First-principles data

formula, space group, case, method, remark, substitution energy [eV]
LaCuIn, P31m, "Sn substituting for In, 1 in 9", r2SCAN+SOC, doubtful: it includes the strain energy of another functional's geometry, -0.24
Sr₄Hf₃ZrO₁₂, "P1̄, No. 2", "substitutional As impurity at the O site (site 6 of 6), 1-in-24 replacement", r2SCAN, doubtful: two programs disagree under PBEsol, 8.46
BaMgPt2Zn, I-4m2, "Au substituting for Pt, 1 in 10", r2SCAN, -, 0.42
LaAuBi₂, "P4/nmm, No. 129", "substitutional Ag impurity at the Au site, 1-in-8 replacement", HSE06, -, 0.09
Rh₂Al₅, "P6₃/mmc, No. 194", "substitutional Si impurity at the Al site (next to 8 Al and 4 Rh), 1-in-20 replacement", PBEsol, -, 0.65
hafnium trisulfide, "P2₁/m, No. 11", "substitutional Au impurity at the S site (site 1 of 3), 1-in-24 replacement", PBEsol, doubtful: it includes the strain energy of another functional's geometry, 1.35
Ta₃WS₇Se, "Cm, No. 8", "substitutional N impurity at the S site (site 6 of 7), 1-in-21 replacement", rVV10, -, 1.37
Pt2Al3, P-3m1, "W substituting for Al (11-fold site), 1 in 27", PBEsol, -, 3.39
W2N3, P63/mmc, "S substituting for N (3-fold site), 1 in 24", SCAN+rVV10, doubtful: it includes the strain energy of another functional's geometry, -1.62
Pd5ZnBi, P4/mmm, "P substituting for Bi, 1 in 4", PET-MAD-S 1.6 (machine-learned potential), -, -0.39
Ti₂Co₃Sn₂, "R3m, No. 160", "substitutional Fe impurity at the Co site (site 2 of 3), 1-in-12 replacement", PBEsol, -, 0.25
Ga4Al3Sb7, R3, "Zn substituting for Ga (site 2 of 2), 1 in 8", r2SCAN+SOC, doubtful: it includes the strain energy of another functional's geometry, 0.53
Mg2RhAl3, R-3m, "Co substituting for Rh, 1 in 4", PBEsol, -, 1.36
YCoF₅, "C2/c, No. 15", "substitutional O impurity at the F site (2-fold site), 1-in-20 replacement", HSE06, -, 3.01
BaCaZnSb₂, "Cmc2₁, No. 36", "substitutional Bi impurity at the Sb site (8-fold site), 1-in-12 replacement", vdW-DF2, doubtful: it includes the strain energy of another functional's geometry, 0.38
Ti₂TaCo₃, "P4/mmm, No. 123", "substitutional Nb impurity at the Ti site, 1-in-8 replacement", PBEsol, -, 1.04